Calculated properties

triclinic C6H8Cl2CuN4 (P-1, No. 2) by r²SCAN+rVV10 → electrons per atom (filled shells, H 1s) 0.6, band centre from the valence band top (filled shells, H 1s) -7.16 eV, electrons per atom (filled shells, Cl 3p) 5.6, band centre from the valence band top (filled shells, Cl 3p) -1.82 eV
tetragonal AsFeNi (P4/nmm, No. 129) by DFT-r2SCAN → electrons per atom (filled shells, As 4p) 3.8, band centre from the Fermi level (filled shells, As 4p) -4.66 eV
orthorhombic InIr3Mg2 (Cmmm, No. 65) by DFT-r2SCAN → electrons per atom (filled shells, Ir 5d) 8.4, band centre from the Fermi level (filled shells, Ir 5d) -2.05 eV, electrons per atom (filled shells, In 5s) 1.1, band centre from the Fermi level (filled shells, In 5s) -6.69 eV, electrons per atom (filled shells, In 5p) 2.4, band centre from the Fermi level (filled shells, In 5p) -3.89 eV
La3Rh2PtSn3 (P-62m) by DFT-r2SCAN → electrons per atom (filled shells, La 5d) 2.2, band centre from the Fermi level (filled shells, La 5d) -2.35 eV, electrons per atom (filled shells, La 4f) 0.2, band centre from the Fermi level (filled shells, La 4f) -1.61 eV, electrons per atom (filled shells, Rh 4d) 8.4, band centre from the Fermi level (filled shells, Rh 4d) -2.10 eV
tetragonal La2O5S2Zr2 (I4/mmm, No. 139) by DFT-r2SCAN → electrons per atom (filled shells, O 2p) 4.9, band centre from the valence band top (filled shells, O 2p) -3.24 eV, electrons per atom (filled shells, S 3p) 4.7, band centre from the valence band top (filled shells, S 3p) -1.29 eV
hexagonal BSbTa2 (P63/mmc, No. 194) by DFT-r2SCAN → electrons per atom (filled shells, Sb 5p) 3.5, band centre from the Fermi level (filled shells, Sb 5p) -3.77 eV
orthorhombic BiCr2O8Ti (Cmmm, No. 65) by r²SCAN+U → electrons per atom (filled shells, Bi 6s) 1.0, band centre from the Fermi level (filled shells, Bi 6s) -9.94 eV, electrons per atom (filled shells, Bi 6p) 1.0, band centre from the Fermi level (filled shells, Bi 6p) -5.33 eV, electrons per atom (filled shells, Cr 3d) 4.0, band centre from the Fermi level (filled shells, Cr 3d) -2.80 eV
monoclinic Cu3F12Rb2Sr (C2/m, No. 12) by DFT-r2SCAN → electrons per atom (filled shells, Rb 4p) 6.0, band centre from the Fermi level (filled shells, Rb 4p) -8.84 eV, electrons per atom (filled shells, Cu 3d) 8.8, band centre from the Fermi level (filled shells, Cu 3d) -3.86 eV, electrons per atom (filled shells, F 2p) 5.7, band centre from the Fermi level (filled shells, F 2p) -3.64 eV
tetragonal Au4PdSc5 (P4/mmm, No. 123) by DFT-r2SCAN → electrons per atom (filled shells, Sc 3d) 1.8, band centre from the Fermi level (filled shells, Sc 3d) -2.43 eV, electrons per atom (filled shells, Pd 4d) 9.3, band centre from the Fermi level (filled shells, Pd 4d) -3.56 eV, electrons per atom (filled shells, Au 5d) 9.6, band centre from the Fermi level (filled shells, Au 5d) -5.23 eV
tetragonal Al8Hf2Ni (P4/mmm, No. 123) by DFT-r2SCAN → electrons per atom (filled shells, Hf 5d) 3.5, band centre from the Fermi level (filled shells, Hf 5d) -2.98 eV, electrons per atom (filled shells, Ni 3d) 8.9, band centre from the Fermi level (filled shells, Ni 3d) -3.10 eV, electrons per atom (filled shells, Al 3p) 2.2, band centre from the Fermi level (filled shells, Al 3p) -4.20 eV
orthorhombic MoO6Rb2Se (Pnma, No. 62) by DFT-r2SCAN → electrons per atom (filled shells, O 2p) 4.8, band centre from the valence band top (filled shells, O 2p) -2.03 eV
C18H18ClN3O4 (P1) by r²SCAN+rVV10 → electrons per atom (filled shells, C 2p) 2.7, band centre from the valence band top (filled shells, C 2p) -4.82 eV, electrons per atom (filled shells, H 1s) 0.7, band centre from the valence band top (filled shells, H 1s) -5.76 eV, electrons per atom (filled shells, O 2p) 4.6, band centre from the valence band top (filled shells, O 2p) -3.51 eV
Zr3Ni2RhZn3 (P-62m) by DFT-r2SCAN → electrons per atom (filled shells, Zn 3d) 9.9, band centre from the Fermi level (filled shells, Zn 3d) -7.28 eV
tetragonal CmMnPO (P4/nmm, No. 129) by DFT-r2SCAN → electrons per atom (filled shells, Cm 6d) 1.5, band centre from the valence band top (filled shells, Cm 6d) -4.29 eV, electrons per atom (filled shells, Cm 5f) 7.1, band centre from the valence band top (filled shells, Cm 5f) -2.62 eV, electrons per atom (filled shells, Mn 3d) 5.6, band centre from the valence band top (filled shells, Mn 3d) -2.96 eV
tetragonal Ir2V2Y (I4/mmm, No. 139) by DFT-r2SCAN → electrons per atom (filled shells, Y 4d) 2.0, band centre from the Fermi level (filled shells, Y 4d) -2.53 eV, electrons per atom (filled shells, V 3d) 3.9, band centre from the Fermi level (filled shells, V 3d) -2.42 eV, electrons per atom (filled shells, Ir 5d) 7.9, band centre from the Fermi level (filled shells, Ir 5d) -3.80 eV
Cm3Si2S8I (C2/c) by DFT-r2SCAN → electrons per atom (filled shells, I 5p) 5.3, band centre from the valence band top (filled shells, I 5p) -1.19 eV